{"compound": "CrAl6", "space_group": "Cmcm, No. 63", "method": "DFT (r2SCAN)", "DOS(EF) [per eV per atom]": 0.40}
{"compound": "ordered LiTa0.5Nb0.5O3", "space_group": "R3, No. 146", "system": "T = 600 K", "method": "DFT (r2SCAN)", "phonon thermal conductivity (κph) [W/(m·K)]": 2.7, "κ_lat without phonon-isotope scattering [W/(m·K)]": 2.7, "lattice thermal conductivity of a polycrystal with 100 nm grains [W/(m·K)]": 2.4, "lattice component of thermal diffusivity [mm²/s]": 0.74, "CV per unit volume [MJ/(m³ K)]": 3.62, "anharmonic phonon linewidth as a percentage of phonon frequency (weighted by heat capacity)": 7.3}
{"compound": "FeCo2", "space_group": "Cmmm, No. 65", "method": "DFT (r2SCAN)", "magnetisation μ0M [T]": 2.30, "spin polarization at EF [%]": -62}
{"compound": "Pd2AgS4", "space_group": "P2/m, No. 10", "method": "DFT (r2SCAN)", "mass density [g/cm^3]": 5.515, "mean nearest-neighbour (NN) spacing [angstrom]": 2.387, "unit-cell parameter a [angstrom]": 6.271, "cell length b [angstrom]": 7.167, "lattice parameter c [angstrom]": 6.772, "conventional-cell β [deg]": 117.4}
{"compound": "Be2TeSe", "space_group": "I-42d", "system": "electrons", "method": "r2SCAN + spin-orbit coupling", "maximum S²σ/τ at room temperature [×10¹⁰ W/(m K² s)]": 9.4, "maximum S²σ/τ at 600 K [×10¹⁰ W/(m K² s)]": 26, "maximum S²σ/τ at 900 K [×10¹⁰ W/(m K² s)]": 45}
{"compound": "LaAgO3", "space_group": "R-3c", "system": "on the lattice of LaCuO3", "method": "DFT-PBEsol", "softest optical mode frequency at q = 0 (negative if unstable) [cm^-1]": -105.7}
{"compound": "β-Si3N4", "system": "O(i)-Si(N) pair", "method": "PBE0", "remark": "Si_N–O_i(+3) can rearrange into a lower defect; the host may rearrange around Si_N–O_i(+3); Si_N–O_i can rearrange into a lower defect", "pair binding energy for Si(N) (q = +2) + O(i) (q = +1) -> (Si(N)–O(i)) (q = +3) (positive means attraction) [eV]": 4.66}
{"compound": "Ca4GeN4", "space_group": "P21/c, No. 14", "system": "Ge(N) defect, site multiplicity 4, Wyckoff letter e, coordinates 0.4 0.52 0.61", "method": "r2SCAN with HSE06 band edges", "remark": "further charges may be stable", "zero-phonon line for hole capture in charge state -1 [eV]": 1.83, "relaxation energy E_rel (hole capture, initial charge -1) [eV]": 0.52, "average phonon energy for hole capture in charge state -1 [meV]": 48, "free-to-bound emission peak (radiative hole capture, initial q = -1) [eV]": 1.31}
{"compound": "amorphous Ta28.57O71.43", "system": "Be(Ta) defect, site-averaged", "method": "DFT (r2SCAN)", "remark": "the same calculation in HSE06 failed its lab check; a learned potential made the glass", "(-/2-) CTL above the VBM [eV]": 1.75, "(2-/3-) CTL above the VBM [eV]": 0.78, "(-/3-) CTL above the VBM [eV]": 1.26}
{"compound": "SrRhRuO6", "space_group": "P312, No. 149", "method": "DFT (r2SCAN)", "separation of the two highest valence bands in the VBM spin channel [eV]": 0.12}
{"compound": "Ba4SrAl5Sn", "space_group": "P-6m2", "method": "DFT (r2SCAN)", "C11 [GPa]": 65.0, "C12 [GPa]": 15.0, "C13 [GPa]": 18.5, "C33 [GPa]": 66.4, "C44 [GPa]": 21.7}
{"compound": "La4SnBi2Se", "space_group": "P2/m, No. 10", "method": "r2SCAN+rVV10", "DOS(EF) [per eV per atom]": 0.13}
{"compound": "LaAlSn", "space_group": "I41md, No. 109", "method": "DFT (r2SCAN)", "La-5d N(EF) per eV per La atom": 0.21, "La-4f N(EF) per eV per La atom": 0.043, "Al-3p N(EF) per eV per Al atom": 0.074, "Sn-5s N(EF) per eV per Sn atom": 0.012, "Sn-5p N(EF) per eV per Sn atom": 0.050}
{"compound": "NbV2Ga2", "space_group": "P4/mbm, No. 127", "method": "DFT (r2SCAN)", "unscreened Drude plasma energy [eV]": 2.84, "minimum unscreened plasma energy over polarizations [eV]": 2.10, "ħω of the lowest plasmon [eV]": 18.92, "solar-weighted absorptance of an optically thick sample [%]": 44, "VLT (10 nm film) [%]": 20, "bandwidth of hyperbolic dispersion [eV]": 0.00}
{"compound": "PbGaF5", "space_group": "I4/m, No. 87", "method": "DFT (r2SCAN)", "formation energy from the elements [eV/atom]": -2.8}
{"compound": "VCrC", "space_group": "P3m1, No. 156", "method": "r2SCAN + spin-orbit coupling", "magnetocrystalline anisotropy K [MJ/m³]": 0.044, "magnetic anisotropy ΔE [meV per magnetic atom]": 0.0084}
{"compound": "Al4As3Bi", "space_group": "P-43m, No. 215", "system": "in the unit cell of Ga4As3Bi", "method": "hybrid DFT (HSE06)", "calculated band gap Eg [eV]": 1.0}
{"compound": "SrAg8In3", "space_group": "R3m, No. 160", "method": "DFT (r2SCAN)", "400–700 nm absorption cross section per volume of a sphere in water in the small-particle limit [μm²/μm³]": 19, "700–1350 nm absorption cross section per volume of a sphere in water in the small-particle limit [μm²/μm³]": 3.4}
{"compound": "BaNb2O3(AsO4)2", "space_group": "R-3m, No. 166", "system": "electrons as charge carriers", "method": "HSE06 + spin-orbit coupling", "thermopower at room temperature for a doping level of 1e+18 cm⁻³ [uV/K]": -517, "thermopower at room temperature for a doping level of 1e+19 cm⁻³ [uV/K]": -319, "thermopower at room temperature for a doping level of 1e+20 cm⁻³ [uV/K]": -124, "thermopower at room temperature for a doping level of 1e+21 cm⁻³ [uV/K]": -101}
{"compound": "Cs2TiP4O13", "space_group": "P-1, No. 2", "method": "DFT (r2SCAN)", "Pugh's ratio B/G": 1.49, "P-wave velocity VP [km/s]": 3.94, "sound velocity vT (shear mode) [km/s]": 2.34, "average acoustic velocity [km/s]": 2.59, "TD [K]": 307, "minimal lattice thermal conductivity (k_min) [W/(m·K)]": 0.76}
{"compound": "Sc6GaSe3S2", "space_group": "C2/m, No. 12", "method": "DFT (r2SCAN)", "interband imaginary permittivity ε″ at 0.5 eV": 29, "interband imaginary permittivity ε″ at 0.75 eV": 16, "interband imaginary permittivity ε″ at 1 eV": 20, "interband imaginary permittivity ε″ at 1.25 eV": 15, "interband imaginary permittivity ε″ at 1.5 eV": 13, "interband imaginary permittivity ε″ at 2 eV": 8.6}
{"compound": "Pd2CuIn", "space_group": "P4/mmm, No. 123", "method": "DFT (r2SCAN)", "optical dielectric constant (real part, 633 nm)": -7.7, "optical dielectric constant (imaginary part, 633 nm)": 16}
{"compound": "Zr2Co2Ag", "space_group": "Immm, No. 71", "method": "DFT (r2SCAN)", "remark": "doubtful: the average over energy may be far from the value at the Fermi level itself, and can even change the other way", "average DOS within approximately ±0.2 eV of the Fermi level [states/eV per atom]": 0.847}
{"compound": "Ni6Pt5", "space_group": "P1", "method": "DFT (r2SCAN)", "free-carrier plasma frequency [eV]": 4.19, "rms Fermi velocity ⟨v_F²⟩^(1/2) [×10⁵ m/s]": 3.52, "ρ0 × λ [×10⁻¹⁶ Ω m²]": 13.1, "plasma frequency along the direction where it is lowest [eV]": 3.83, "maximum Drude plasma frequency [eV]": 4.49, "ρ × λ (best axis) [×10⁻¹⁶ Ω m²]": 12.3}